crystal; symmetry; case; theory; remark; result
NbAu4; I4/m, #87; -2.4% uniaxial strain along [001], other dimensions held; r²SCAN; -; "⟨dNN⟩ 2.847 Å; minimum distance from Au to its nearest neighbors 2.846 Å; largest Au–ligand distance in the first coordination shell 2.936 Å"
Zr3TiAu4; P4mm; -; r²SCAN; -; magnetic moment per atom 0.0 Bohr magnetons per atom
V2O3F; Cmcm, #63; -; r2SCAN+U; -; "me* (DOS) 15 m_0; NC (300 K) 1.5e+21 cm⁻³; CB1–CB2 separation within the CBM spin channel 0.00 eV; mh* 9.4 m_0; density-of-states mass md* for holes 7.3 m_0; effective valence band density of states (300 K) 5e+20 cm⁻³"
C22H28MnN6O10S2; P-1, #2; -; r2SCAN+rVV10; -; "occupation n_2p per C atom 2.4; VBM-referenced center of mass of the occupied C 2p partial DOS -6.44 eV; occupation n_2p per O atom 4.9; VBM-referenced center of mass of the occupied O 2p partial DOS -5.25 eV; occupation n_3p per S atom 3.9; VBM-referenced center of mass of the occupied S 3p partial DOS -4.07 eV"
HgPtCl5; C2/c, #15; -; r2SCAN+rVV10; -; formation energy from the elements -0.7 eV/atom
FeTi2Si2; Immm, #71; -; GGA-PBEsol; without LO-TO splitting; highest-frequency Γ mode without LO–TO splitting 504 cm⁻¹
Cu2CdSnS2Se2; Fmm2, #42; I at the Se position, 1 in 8; r2SCAN+SOC; doubtful: it includes the strain energy of another functional's geometry; substitutional energy 1.0 eV
AgCuZnGaSe4; I-4, #82; -; r2SCAN+rVV10; -; "spectral width of the transparent region above the lowest plasmon frequency 0.00 eV; hyperbolic bandwidth 0.01 eV; C* (CIE L*C*h) 11; lightness index L* 49; color coordinate a* -5; b* component in CIE L*a*b* color space -9"